First-principles data

monoclinic PtTe2F in C2/m by r2SCAN+rVV10 → electron mass (along c) 0.12 m_e, electron mass (along b) 0.72 m_e, electron mass (normal to the bc plane) 5.7 m_e